rVV10 predicts that a zirconium atom occupying a titanium lattice site in TiClI2 (space group No. 40) (1 in 8) (remark: doubtful) has a ΔE_sub of -0.66 eV.
HSE06 predicts that a neutral O interstitial in Ca3Mg3In8 (space group C2/m) (28-atom cell, from the pure elements) (remark: doubtful: it includes the strain energy of another functional's geometry) has a ΔEf of -4.51 eV.
r2SCAN+rVV10 gives SrAu2SiTe4 (space group No. 23) a principal EFG component Vzz at the Te site of -39.9 ×10²¹ V/m² and an EFG asymmetry parameter η at the Te site of 0.96.
r2SCAN+rVV10 gives Cu(111) bonded to LiTaO3(10−10) (lithium niobate structure) (remark: this method failed a lab check: a work of adhesion's change between two substrates) a work of interfacial separation per unit area of 1.01 J/m2, an effective work of adhesion min(W_sep, 2γ_metal) of 1.01 J/m2 and a Young contact angle θY of 117 degrees.
PBEsol predicts that BiInS3 (space group No. 11) has an average volume per atom of 25.0 Å³ per atom.
DD-r2SCANH gives C14H12O8S4 (space group No. 2) (+1% uniaxial strain along [001], other dimensions held) a computed Eg (direct) of 2.799 eV.
r2SCAN predicts that the Mössbauer hyperfine parameters of 99Ru in Mg8RuSn2 (space group No. 71) has a Ru isomer shift relative to Ru metal of -0.43 mm/s, an e²qQ for Ru of -0.50 mm/s, a principal EFG component Vzz at the Ru site of -6.41 ×10²¹ V/m² and an EFG asymmetry parameter η at the Ru site of 0.66.
r2SCAN gives Cs2UB2O7 (space group No. 15) a principal EFG component Vzz at the Cs site of 7.70 ×10²¹ V/m², an EFG asymmetry parameter η at the Cs site of 0.65, a Cs NQCC (absolute value) of 0.638 MHz, a highest ν_NQR(Cs) of 0.131 MHz, a principal EFG component Vzz at the U site of 82.2 ×10²¹ V/m² and an EFG asymmetry parameter η at the U site of 0.15.
PBEsol predicts that Ni substituting for Pd in Y3PdAg2 (space group P4/mmm) (1 in 4) has a DOS near EF (about ±0.4 eV) of 0.771 states/eV per atom.
r2SCAN predicts that BaLa2Ru (space group No. 160) has an unscreened intraband plasma energy of 1.56 eV, a lowest plasmon energy of 9.49 eV, an αs (opaque sample) of 47 %, a visible light transmission (VLT) through a 10 nm film of 26 %, a width of the hyperbolic region of 0.00 eV and a mean ε2 over 800–2500 nm (interband only, no Drude term) of 29.
r2SCAN predicts that Mg5In2Sn (space group Immm) has an In 5s PDOS at EF (states/eV/In atom) of 0.10, an In 5p PDOS at EF (states/eV/In atom) of 0.41, a Sn 5s PDOS at EF (states/eV/Sn atom) of 0.043 and a Sn 5p PDOS at EF (states/eV/Sn atom) of 0.54.
r2SCAN+rVV10 predicts that TiSn5O12 (space group No. 13) has a ρ of 6.68 g/cm3, an E_compound − E_competing phases of 21 meV atom⁻¹ and an E_coh per atom of 5.30 eV atom⁻¹.